According to r2SCAN meta-GGA, Co3Si (Fm-3m, cubic) has a mean Bader basin volume (Co) of 10.5 Å³ and a mean Bader basin volume (Si) of 11.2 Å³.